First-principles data

## rhombohedral CaBa2C6O6N6 [R-3, #148]
the Bethe-Salpeter equation for an X-ray absorption spectrum (on r2SCAN's bands) results
Bethe–Salpeter N 1s photoabsorption cross section at the lowest-energy peak: 2.76 Mb